Simulation summary

Within r²SCAN, monoclinic Sr₃CuPtO₆ in C2/c (absolute temperature 600 K) is found to have a lattice thermal conductivity within one 100 nm grain (a) of 2.5 W/(m K), a lattice thermal conductivity within one 100 nm grain (b) of 1.7 W/(m K) and a lattice thermal conductivity within one 100 nm grain (c) of 2.6 W/(m K).
Within r2SCAN+U, orthorhombic LiVO(PO₄) in Pnma (absolute temperature 300 K) is found to have a lattice thermal conductivity within one 100 nm grain (a) of 2.4 W/(m K), a lattice thermal conductivity within one 100 nm grain (b) of 4.1 W/(m K) and a lattice thermal conductivity within one 100 nm grain (c) of 2.8 W/(m K).